* ordered Mg0.5Zn0.5Te0.5Se0.5 in R3m, Zn-site Pm, in the growth environment that most promotes this defect: r2SCAN+rVV10 with HSE06 band edges (remark: further charges may be stable) defect formation energy at the valence band maximum (q = +1) 0.63 eV, defect formation energy at the valence band maximum (q = -1) 4.87 eV, defect formation energy at the valence band maximum (q = -2) 7.83 eV, defect formation energy at the valence band maximum (q = -3) 10.32 eV
* Zn2TaN3 in Cmc2_1, N vacancy defect, 8b lattice site, (x, y, z) = (0.16, 0.17, 0.38), host decomposition phases as chemical reservoirs: r2SCAN with HSE06 band edges defect formation energy at the valence band maximum (q = -3) 12.87 eV
* BaPdS2 in Cmcm, antisite Pd on the Ba sublattice, in the growth environment that most promotes this defect: r2SCAN+rVV10 with HSE06 band edges defect formation energy at the valence band maximum (q = 0) 1.52 eV, defect formation energy at the valence band maximum (q = -1) 2.86 eV, defect formation energy at the valence band maximum (q = -2) 3.90 eV
* ordered Cd0.25Zn0.75O in Pmn2_1, Cd-site Li, in the growth environment that most promotes this defect: r2SCAN with HSE06 band edges (remark: further charges may be stable) defect formation energy at the valence band maximum (q = 0) 1.55 eV, defect formation energy at the valence band maximum (q = -1) 1.91 eV
* InAlN2 in Pmc21, Sn on In's site, in equilibrium with the phases into which the crystal would decompose: r2SCAN with HSE06 band edges defect formation energy at the valence band maximum (q = +1) -1.62 eV, defect formation energy at the valence band maximum (q = 0) 0.86 eV
* rhombohedral barium titanium oxide in R3m, native Ti interstitial, in the growth environment that most promotes this defect: r2SCAN with HSE06 band edges (remark: further charges may be stable) defect formation energy at the valence band maximum (q = +4) -7.71 eV, defect formation energy at the valence band maximum (q = +3) -5.45 eV
* Al4(P2S6)3 in C2, H interstitial, in the growth environment that most promotes this defect: r2SCAN+rVV10 with HSE06 band edges defect formation energy at the valence band maximum (q = +1) -0.30 eV, defect formation energy at the valence band maximum (q = 0) 1.81 eV, defect formation energy at the valence band maximum (q = -1) 3.44 eV
* Tb3CuSnS7 in P6_3, antisite Sn on the Tb sublattice, in the growth environment that most promotes this defect: r2SCAN with HSE06 band edges defect formation energy at the valence band maximum (q = +1) 0.35 eV, defect formation energy at the valence band maximum (q = 0) 1.07 eV, defect formation energy at the valence band maximum (q = -1) 1.85 eV
* BaPr2Sc2O7 in P42/mnm, Ba vacancy, in the growth that favours it most: r2SCAN with HSE06 band edges (remark: further charges may be stable) defect formation energy at the valence band maximum (q = +2) 4.56 eV, defect formation energy at the valence band maximum (q = -1) 4.71 eV, defect formation energy at the valence band maximum (q = -2) 5.77 eV
* BaGeTeO6 in P312, Te-site Cr, in the growth environment that most promotes this defect: r2SCAN with HSE06 band edges defect formation energy at the valence band maximum (q = 0) 2.65 eV, defect formation energy at the valence band maximum (q = -1) 5.10 eV, defect formation energy at the valence band maximum (q = -2) 9.01 eV, defect formation energy at the valence band maximum (q = -3) 14.08 eV
* Y3BiO7 in P-1, Mg on Y's site, site 2i at 0.46 0.99 0.25, in equilibrium with the phases into which the crystal would decompose: r2SCAN with HSE06 band edges defect formation energy at the valence band maximum (q = +1) 1.16 eV, defect formation energy at the valence band maximum (q = 0) 1.86 eV, defect formation energy at the valence band maximum (q = -1) 2.88 eV
* CuGa2AsTe2 in I-4m2, Nd on Cu's site, in the growth that favours it most: r2SCAN+rVV10 with HSE06 band edges (remark: further charges may be stable) defect formation energy at the valence band maximum (q = +2) 2.07 eV, defect formation energy at the valence band maximum (q = +1) 2.67 eV, defect formation energy at the valence band maximum (q = 0) 3.33 eV